Calculated properties

When Sr5InS6 in C2/m is calculated with r2SCAN+rVV10, the valence-band separation E_v1 − E_v2 within the VBM spin channel is 1.70 eV.

We ran DFT (r2SCAN) on LaVN3 in P1 (remark: signs depend on the cell's orientation) and found that its r23 is 0.88 pm/V, its r41 is 0.27 pm/V, its r52 is 0.26 pm/V, its r63 is -0.06 pm/V, its r21 is -0.06 pm/V and its r62 is 0.05 pm/V.

When AlBaGe(0001) in P-6m2 is calculated with DFT (r2SCAN), the surface energy is 0.81 J/m².

When a statistically disordered mixed crystal of Cu2Zn0.25Co0.75GeS4 in I-42m is calculated with DFT (r2SCAN), the site-averaged size of the atomic-sphere spin moment on cobalt is 2.24 μ_B.

When ClPoRh in C2/m is calculated with r2SCAN+rVV10, the energy of exfoliation is 21.6 meV Å⁻², the E_exf per atom is 91 meV per atom, the monolayer ionization potential is 5.38 eV and the monolayer electron affinity is 3.96 eV.

We ran r2SCAN+U on ClMnO2Sr in Cmcm and found that its hole mass parallel to the c-axis is 1.9 m0 and its hole eff. mass (a direction) is 33 m0.

When Ta4AlW5 in P4/mmm (+0.5% biaxial strain in the (001) plane) is calculated with EAM (force field), the lowest zone-centre optic mode frequency (negative when imaginary) is 47.62 cm^-1.

We ran DFT (r2SCAN) on BaGeO9Si3 in P-6c2 (at T = 300 K) and found that its frequency at 50% cumulative lattice thermal conductivity is 76 cm^-1 and its frequency at 90% cumulative lattice thermal conductivity is 321 cm^-1.

When CaInPtSn in C2/m is calculated with DFT (r2SCAN), the formation energy from the elements is -0.81 eV per atom.

We ran r2SCAN+U on RbNiRu2O8 in C2/m and found that its minimum ruthenium–oxygen bond distance d_min is 1.73 Å, its minimum nickel–oxygen bond distance d_min is 1.97 Å and its minimum rubidium–oxygen bond distance d_min is 2.94 Å.

We ran DFT (r2SCAN) on Ca2Au6Sn3 in P-62m and found that its theoretical band gap including spin-orbit coupling is 0.00 eV.

When Ag2Ga2SeTe3 in C2 is calculated with r2SCAN+rVV10, the upper limit of the phonon spectrum is 242 cm^-1, the highest Γ-point LO phonon wavenumber is 242 cm^-1, the average phonon frequency ⟨ω⟩ is 122 cm^-1, the equivalent Debye temperature for the first phonon frequency moment is 234 K, the width of the widest forbidden frequency range between phonon bands is 34 cm^-1 and the E_ZPE is 22.7 meV per atom.